* monoclinic Au2HgSiSSe3 in Cm, no. 8: PBEsol unit cell volume 376.2 Å³, number of formula units Z 2, volume per atom 23.51 Å³
* orthorhombic Hf2ZrC3 in Pnma, no. 62: r2SCAN unit-cell volume 304.3 Å³, number of atoms in the cell 24